DFT results

formula & symmetry & system & method & γ_el [mJ/(mol K²)] \\
\hline
Co3AgAl3 & I4mm, #107 & in the Co3AgCu3 lattice & PBEsol+DMFT & 47.495 \\